{"formula": "zinc-blende mercury telluride", "xc": "DFT-PBE", "cell volume V [Å³]": 294.5, "number of atoms in the cell": 8}
{"formula": "SrCuScN", "sg": "P4/nmm, #129", "xc": "DFT (r2SCAN)", "cell volume V (Z = 2) [Å³]": 157.3}
{"formula": "BaCdPt2Al", "sg": "I-4m2, #119", "xc": "AM05", "cell volume V (10 atoms) [Å³]": 219.2}
{"formula": "GdAg7CdSn3Te4Se8", "sg": "P1, #1", "xc": "r²SCAN+rVV10", "cell volume V [Å³]": 685.9, "number of formula units Z": 1}
{"formula": "Ba4Pu3MoO12", "sg": "P-1", "xc": "r²SCAN+U", "cell volume V [Å³]": 323.6, "number of formula units Z": 1}
{"formula": "Pt2CuAl", "sg": "Pmmm, #47", "xc": "PET-OMAD-S (machine-learned potential)", "cell volume V [Å³]": 54.44, "number of atoms in the cell": 4}
{"formula": "Zr2Ge3", "sg": "C2/c, #15", "xc": "DFT (r2SCAN)", "cell volume V [Å³]": 372.4, "number of atoms in the cell": 20, "volume per atom [Å³]": 18.62}
{"formula": "InGa3O6", "sg": "Cm, #8", "xc": "CHGNet 0.3.0 (machine-learned potential)", "cell volume V (20 atoms) [Å³]": 236.5}
{"formula": "NaAlP2Se3S3", "sg": "P1, #1", "xc": "PET-OMat-S+D3(BJ) (machine-learned potential)", "cell volume V (10 atoms) [Å³]": 221.4, "volume per atom [Å³]": 22.14}
{"formula": "In4Sb3As", "sg": "P-43m, #215", "xc": "DFT (LDA)", "cell volume V [Å³]": 257.3, "number of atoms in the cell": 8}
{"formula": "GeSiO4", "sg": "Pmn21", "xc": "rigid-ion Morse (force field)", "cell volume V [Å³]": 106.4, "number of formula units Z": 2}
{"formula": "La2Cu3Si", "sg": "Pmm2", "xc": "DFT (r2SCAN)", "cell volume V (Z = 1) [Å³]": 127.4, "volume per atom [Å³]": 21.24}
{"formula": "Ir8Ag", "sg": "I4/mmm, #139", "xc": "PET-OMat-S (machine-learned potential)", "cell volume V (Z = 2) [Å³]": 274.3}
{"formula": "C5H6N2O4", "sg": "P-1, #2", "xc": "r²SCAN+D3(BJ)-ATM", "cell volume V [Å³]": 316.4, "number of atoms in the cell": 34, "volume per atom [Å³]": 9.305}
{"formula": "Cu2AuSb", "sg": "F-43m", "xc": "DFT (LDA)", "cell volume V (Z = 4) [Å³]": 256.5}
{"formula": "CdZnS2", "sg": "I-42d, #122", "xc": "DFT-PBEsol", "cell volume V [Å³]": 348.2, "number of formula units Z": 4, "volume per atom [Å³]": 21.76}
{"formula": "monoclinic cesium dihydrogen phosphate", "sg": "P21/m, #11", "xc": "MACE-MPA-0 (machine-learned potential)", "cell volume V [Å³]": 246.1, "number of atoms in the cell": 16}
{"formula": "LaCuGe2Si", "sg": "I4mm, #107", "xc": "optB88-vdW", "cell volume V (10 atoms) [Å³]": 196.1, "volume per atom [Å³]": 19.61}
{"formula": "Li4SSe", "sg": "R-3m", "xc": "DFT-PBEsol", "cell volume V (hexagonal axes, 18 atoms) [Å³]": 293.0, "volume per atom [Å³]": 16.28}
{"formula": "titanium", "sg": "Fm-3m, #225", "xc": "DFT (r2SCAN)", "cell volume V (4 atoms) [Å³]": 69.48, "volume per atom [Å³]": 17.37}
{"formula": "CaCdBiF", "sg": "P4/nmm, #129", "xc": "PET-MAD-S 1.6 (machine-learned potential)", "cell volume V [Å³]": 182.0, "number of formula units Z": 2, "volume per atom [Å³]": 22.75}
{"formula": "InRuO4", "sg": "P21/c, #14", "xc": "DFT (r2SCAN)", "cell volume V [Å³]": 275.8, "number of formula units Z": 4}
{"formula": "Mg2Zn2S3Se", "sg": "P3m1", "xc": "DFT-PBEsol", "cell volume V [Å³]": 172.6, "number of formula units Z": 1}
{"formula": "Ag5Al", "sg": "Cmmm, #65", "xc": "DFT (LDA)", "cell volume V [Å³]": 189.5, "number of atoms in the cell": 12, "volume per atom [Å³]": 15.79}
{"formula": "lanthanum sulfide", "sg": "Ia-3, #206", "xc": "r²SCAN+rVV10", "cell volume V (80 atoms) [Å³]": 2404}
{"formula": "CuAu2AgIn", "sg": "P3m1", "xc": "BEEF-vdW", "cell volume V (5 atoms) [Å³]": 100.7, "volume per atom [Å³]": 20.14}
{"formula": "cubic GeTe", "sg": "Fm-3m", "xc": "DFT (r2SCAN)", "cell volume V (8 atoms) [Å³]": 213.4, "volume per atom [Å³]": 26.68}
{"formula": "GaAlNAs", "sg": "Pmm2, #25", "xc": "DFT (r2SCAN)", "cell volume V (Z = 1) [Å³]": 64.16, "volume per atom [Å³]": 16.04}
{"formula": "MgZr4Cu", "sg": "P4/mmm, #123", "xc": "r²SCAN+D3(BJ)+SOC", "cell volume V [Å³]": 125.0, "number of atoms in the cell": 6, "volume per atom [Å³]": 20.83}
{"formula": "BaAg2P4", "sg": "Fddd", "xc": "r²SCAN+rVV10", "cell volume V [Å³]": 1260, "number of formula units Z": 8}
{"formula": "Li2Ca3Al", "sg": "P-3m1, #164", "xc": "DFT (r2SCAN)", "cell volume V [Å³]": 346.7, "number of atoms in the cell": 12}
{"formula": "NaLa2NpO6", "sg": "P21/c, #14", "xc": "r²SCAN+U", "cell volume V [Å³]": 314.2, "number of formula units Z": 2}